Computed values

| Crystal | Symmetry | Functional | Result |
|---|---|---|---|
| BGe<sub>2</sub>P | #122 | r2SCAN meta-GGA | conventional cell volume (16 atoms) 268.1 Å³ |
| CaSnSr<sub>2</sub>Te<sub>4</sub> | #10 | PET-OMat-S (machine-learned potential) | conventional cell volume 285.1 Å³; number of atoms in the cell 8 |
| TlTaO3 | Fd-3m | r2SCAN+rVV10 | conventional cell volume 1201 Å³; number of formula units Z 16; volume per atom 15.01 Å³ |
| AgAl | #10 | rev-vdW-DF2 | conventional cell volume 99.72 Å³; number of atoms in the cell 6 |
| Re<sub>3</sub>Ti<sub>5</sub> | #123 | r2SCAN-L | conventional cell volume (Z = 1) 126.1 Å³; volume per atom 15.76 Å³ |
| Sc4CuAgGa6 | Fmm2 | MACE-MPA-0 (machine-learned potential) | conventional cell volume (48 atoms) 856.7 Å³ |
| EuLiPSe<sub>4</sub> | #40 | revPBE | conventional cell volume (Z = 4) 836.4 Å³; volume per atom 29.87 Å³ |
| Y<sub>5</sub>Zr<sub>3</sub> | #65 | r2SCAN meta-GGA | conventional cell volume (16 atoms) 457.1 Å³ |
| AlCoFe<sub>6</sub> | #123 | EAM (force field) | conventional cell volume 96.36 Å³; number of atoms in the cell 8 |
| ordered Cs<sub>0.5</sub>K<sub>0.5</sub>F | #123 | r2SCAN meta-GGA | conventional cell volume 94.86 Å³; number of atoms in the cell 4 |
| CsSb | P41 | HSEsol | conventional cell volume (Z = 4) 410.9 Å³; volume per atom 51.36 Å³ |
| BCNbZr | #123 | r2SCAN meta-GGA | conventional cell volume (Z = 1) 50.63 Å³ |
| CrErSb<sub>3</sub> | #57 | DFT (PBE) | conventional cell volume 473.8 Å³; number of formula units Z 4; volume per atom 23.69 Å³ |
| Sc2Y2GaP5 | R-3m | PET-OMAD-S (machine-learned potential) | conventional cell volume (hexagonal axes, 30 atoms) 582.7 Å³ |
| LaPtSb | #109 | MS-PBEl | conventional cell volume 306.9 Å³; number of atoms in the cell 12 |
| HfZrO4 | P-4m2 | PET-OMAD-S (machine-learned potential) | conventional cell volume 65.86 Å³; number of atoms in the cell 6 |
| Ga<sub>6</sub>GeLa<sub>3</sub>Si<sub>5</sub> | #146 | PET-OMat-S (machine-learned potential) | conventional cell volume (hexagonal axes, 45 atoms) 1004 Å³ |
| Co<sub>4</sub>LaPb<sub>2</sub>Y<sub>2</sub> | #12 | DFT (PBEsol) | conventional cell volume (18 atoms) 356.3 Å³; volume per atom 19.79 Å³ |
| Cd<sub>4</sub>MgS<sub>2</sub>Se<sub>3</sub> | #160 | PET-MAD-S 1.6 (machine-learned potential) | conventional cell volume (hexagonal axes) 805.4 Å³; number of formula units Z 3 |
| AgAuCd<sub>2</sub>Pb<sub>2</sub> | #22 | AM05 | conventional cell volume 555.9 Å³; number of formula units Z 4; volume per atom 23.16 Å³ |
| Sc₃Cu₂Hg | P4/mmm | HSE06 hybrid DFT | conventional cell volume 112.4 Å³; number of formula units Z 1 |
| Co<sub>3</sub>S<sub>5</sub>Tl | #11 | r2SCAN+rVV10 | conventional cell volume (18 atoms) 297.7 Å³ |
| Au2CuSnTe4 | I-42m | r2SCAN meta-GGA | conventional cell volume (16 atoms) 484.8 Å³ |
| Al<sub>2</sub>Ga<sub>2</sub>N<sub>3</sub>P | #8 | SCAN+rVV10 | conventional cell volume (Z = 2) 205.0 Å³ |
| Sr3HfSnO7 | I4mm | SevenNet-l3i5 (machine-learned potential) | conventional cell volume 357.1 Å³; number of formula units Z 2 |
| CCoLiO<sub>7</sub>P | #4 | r2SCAN+U | conventional cell volume 249.3 Å³; number of formula units Z 2; volume per atom 11.33 Å³ |
| L12 Pt<sub>3</sub>Sn | - | SCAN | conventional cell volume (4 atoms) 63.13 Å³; volume per atom 15.78 Å³ |
| HgS<sub>2</sub>Ta | #166 | r2SCAN+D3 | conventional cell volume (hexagonal axes, Z = 3) 257.4 Å³ |
| MgNiO<sub>7</sub>P<sub>2</sub> | #5 | r2SCAN+U | conventional cell volume (22 atoms) 233.0 Å³; volume per atom 10.59 Å³ |
| YZn2 | Imma | HSEsol | conventional cell volume 234.8 Å³; number of formula units Z 4; volume per atom 19.56 Å³ |
| bcc gold | - | revPBE | conventional cell volume 37.19 Å³; number of atoms in the cell 2 |
| NdPtSn | #62 | r2SCAN meta-GGA | conventional cell volume (Z = 4) 278.4 Å³ |